Computed values

formula; symmetry; case; method; result
wurtzite cadmium(II) selenide; P6₃mc, No. 186; -; r2SCAN+rVV10 and r2SCAN; "maximum squared thickness-shear coupling factor 3.1 %; maximum effective transverse piezoelectric coefficient e31,f 0.34 C/m2; maximum energy harvesting figure of merit 1.3 GPa"
ZnCaSi; P6₃/mmc, No. 194; -; r²SCAN; "ρ 3.51 g/cc; formation energy ΔEcp relative to the most competing phases -55 meV/atom; E_coh per atom 3.27 eV per atom; density of states at the Fermi energy 0.14 per eV per atom"
PuNa₂RbBr₆; R3, No. 146; -; r2SCAN+rVV10; μ0M 0.17 T
SnTeS4; P2/m; -; HSE06+D3(BJ); calculated minimum direct band gap 1.679 eV
NaGdTiO4; Pbcm; -; r2SCAN+U; ΔEf -3.2 eV per atom
VPaSr₂S₆; P2₁/c, No. 14; -; r2SCAN shifted to the HSE06 gap; "calculated offset of the absorption onset above the band gap 0.07 eV; direct absorption onset at α = 10 μm⁻¹ 1.91 eV; optical absorption coefficient for vertical transitions at a wavelength of 589 nm 18 per μm; ideal solar conversion efficiency of a 0.5 micron thick PV cell without phonon-assisted absorption 21.4 %"
VMg₄O₅; C2/m, No. 12; -; r2SCAN+U, with HSE06's ε∞; total (electronic + ionic) dielectric constant 10
In₃HgNa₂; Pmm2, No. 25; -; r²SCAN; "wavelength of the dip in reflectivity 420 nm; reflectance at the dip 60 %"
double perovskite SnMgLa₂O₆; -; -; Boltzmann equation in the hybrid HSE06; "fractional contribution of the wave-like channel to κph at room temperature (BTE, HSE06 force constants) 8.89 %; ratio of maximum to minimum directional lattice thermal conductivity at room temperature from the Boltzmann transport equation with HSE06 1.23; lattice thermal conductivity along the least conductive direction at room temperature (BTE, HSE06) 4.01 W m-1 K-1; mean relative phonon linewidth at room temperature (BTE, HSE06) 2.64 %; HSE06 lattice thermal conductivity κ_lat at room temperature, averaged over x, y and z 4.5 W m-1 K-1"
BaIn2ZrSe6; C2/m; -; r²SCAN; net spin moment 0.0 μB per atom
monoclinic HfO2; P21/c; W on Hf's site next to interstitial H; HSE06; "μ_spin(q = +3) 0 μB; μ_spin(q = +2) 1 μB; μ_spin(q = +1) 2 μB; μ_spin(q = 0) 1 μB; μ_spin(q = -1) 2 μB"
Pca21 ZrO2(100) on P-3m1 Ge2Sb2Te5(0001); -; -; r2SCAN+rVV10 with HSE06 band edges; "VBM of the film relative to the substrate -3.12 eV; CBM of the film relative to the substrate 2.04 eV"
SnCuF₆(010) slab; P1̄, No. 2; terminated by F over 2 F, from the bulk band edges; HSE06; CBM depth below vacuum 5.8 eV
Sn₃GaZn₄Ba₂; P4̄m2, No. 115; -; r²SCAN; "reflectivity (450 nm) 58 %; reflectivity (550 nm) 54 %; reflectivity (633 nm) 51 %; reflectivity (650 nm) 50 %"
Ga2VMoO6; C2/c; -; r2SCAN+U; B0 152 GPa
AlAgCaF₆; P3̄1c, No. 163; -; HSE06; "ε∞ 2.09; refr. index 1.44; birefringence 0.029; sub-bandgap reflectance 0.033; optical polarizability 7.92 Å³ per formula unit"